DFT results

Within r²SCAN, indium vanadium oxide (InVO$_4$) (Cmcm) is found to have a conventional cell volume (Z = 4) of 325.4 Å³ and a volume per atom of 13.56 Å³.

Within r²SCAN, C15 ScIr$_2$ is found to have a conventional cell volume (Z = 8) of 398.4 Å³.

KAg2TaS4 (I-42m) was studied in r²SCAN, where its conventional cell volume (Z = 2) equals 401.4 Å³ and its volume per atom equals 25.09 Å³.

Within GGA-PBEsol, ordered Sr$_{0.5}$Ca$_{0.5}$Ti$_2$O$_5$ (P1) is found to have a conventional cell volume (16 atoms) of 206.0 Å³ and a volume per atom of 12.87 Å³.